Calculated properties

Formula, Space group, Theory, Result
KNi2MnO6, R-3, r2SCAN+U, cell volume (hexagonal axes) 400.8 Å³; number of formula units Z 3
RhCuAl, F-43m, SevenNet-0 (machine-learned potential), cell volume 184.5 Å³; number of formula units Z 4; volume per atom 15.38 Å³
rhombohedral LaAlO3, -, r2SCAN0, cell volume (hexagonal axes) 321.9 Å³; number of formula units Z 6; volume per atom 10.73 Å³
La3InC, Pm-3m, AM05, cell volume (Z = 1) 138.9 Å³
NbAu2, I4/mmm, r²SCAN, cell volume 104.7 Å³; number of atoms in the cell 6; volume per atom 17.45 Å³
AgNiI4, C2, MACE-MPA-0 (machine-learned potential), cell volume 480.6 Å³; number of atoms in the cell 12
Ni2HfSb, P6_3/mmc, r²SCAN, cell volume 124.9 Å³; number of formula units Z 2; volume per atom 15.61 Å³
HgZnSeTe, P3m1, Stillinger-Weber (force field), cell volume 333.4 Å³; number of formula units Z 3; volume per atom 27.78 Å³
BiSbSeTe2, R3m, LDA, "cell volume (hexagonal axes, Z = 3) 449.3 Å³"
ZrTa2TiSi2, Cm, MACE-MPA-0 (machine-learned potential), cell volume (12 atoms) 201.3 Å³; volume per atom 16.78 Å³
Ca3La2Tl3, P6_3/mcm, GGA-PBE, cell volume (16 atoms) 548.3 Å³
HfPt, P21/m, HSE, cell volume (Z = 2) 74.57 Å³
NaF, I4/mmm, vdW-DF2, cell volume 128.7 Å³; number of atoms in the cell 8
K2Au2SeS5, C2, GGA-PBEsol, cell volume 506.4 Å³; number of atoms in the cell 20
HgCd3TeSe3, R3m, HSE, cell volume (hexagonal axes) 735.5 Å³; number of formula units Z 3
Ag4SnBi, F-43m, r²SCAN, cell volume 506.6 Å³; number of formula units Z 4; volume per atom 21.11 Å³